Simulation summary

Task: estimate the DFT-r2SCAN result for Al as a dilute alloying solute in W₃Ti in Fm3̄m (remark: it replaces W).
Answer: solution energy E_sol at solute saturation 0.60 eV and volume change ΔV -0.1 Å³ per solute atom

Q: What does r²SCAN shifted to the HSE06 gap give for Zr₃Am₄O₁₂ in P1̄?
A: The energy at which direct absorption first reaches 1 per micrometre is 2.95 eV, the computed absorption onset energy minus bandgap is 0.02 eV, the energy at which direct absorption first reaches 10 per micrometre is 3.20 eV, the 589 nm absorption coefficient due to k-conserving transitions is 0.00 per μm and the theoretical maximum power conversion efficiency of a 0.5 μm thick solar cell from direct absorption is 5.2 %.

Q: What does DFT-r2SCAN give for AlIr₂Mg₂ in P4/mbm?
A: The PDOS(EF) of iridium 5d orbitals per eV per atom of Ir is 0.17 and the PDOS(EF) of aluminum 3p orbitals per eV per atom of Al is 0.15.

Q: What does r²SCAN+rVV10 give for amorphous Zn56Si30Sn14 oxide (remark: a learned potential made the glass; this method failed its lab check; its conductivities tend to be low)?
A: The Allen–Feldman κ at 100 K is 0.412 W/m-K, the Allen–Feldman κ at 150 K is 0.529 W/m-K, the Allen–Feldman κ at 200 K is 0.604 W/m-K, the Allen–Feldman κ at 250 K is 0.655 W/m-K, the Allen–Feldman κ at 400 K is 0.738 W/m-K and the Allen–Feldman κ at 500 K is 0.765 W/m-K.

Q: What does DFT-r2SCAN give for PtPdTi₂ in P4/mmm?
A: The hyperbolic spectral bandwidth Δ(ħω) is 0.00 eV and the mean ε2 over 800–2500 nm (interband only, no Drude term) is 39.

Q: What does DFT-r2SCAN give for Ti₄La₄BaO₁₅ in P3̄c1?
A: The mean Bader effective charge QB of Ba is 1.56 e, the mean Bader effective charge QB of La is 2.17 e, the mean Bader effective charge QB of Ti is 2.31 e and the mean Bader effective charge QB of O is -1.30 e.

Task: estimate the r²SCAN+rVV10 result for NiGe(011) (Pnma) on a BeF₂(101̄0) (P3₁21) substrate.
Answer: closest atomic contact across the interface 2.11 Å and dipole potential step across the interface 0.16 eV

Task: estimate the r²SCAN+U result for Mo₂Gd₂O₇ in I4₁/a.
Answer: energy above hull (E_hull) 0.0 meV per atom and ρ 7.35 g/cm3

Q: What does DFT-r2SCAN give for AgSb2O6 in C2/m?
A: The mean Bader effective charge QB of Ag is 1.16 e, the mean Bader effective charge QB of Sb is 3.04 e and the mean Bader effective charge QB of O is -1.21 e.

Q: What does r²SCAN+U give for 2H delafossite copper(I) chromite?
A: The magnetic moment is 0.00 μB/atom.

Q: What does r²SCAN+rVV10 give for MgNiSn2O6 in R3?
A: The electron band mass is 0.29 m_0.

Q: What does DFT-HSE06 give for SrHfO3 in Cmcm?
A: The ρ is 7.725 g/cm3, the average nearest-neighbor distance ⟨dNN⟩ is 2.171 Å, the cell length a is 3.208 Å, the unit cell dimension b is 10.83 Å, the lattice parameter c is 7.771 Å and the mean distance d_avg of the 8 nearest atoms from the Sr site is 2.621 Å.
When SrHfO3 (orthorhombic perovskite, Pnma) is measured, the density is 7.6 g/cm³.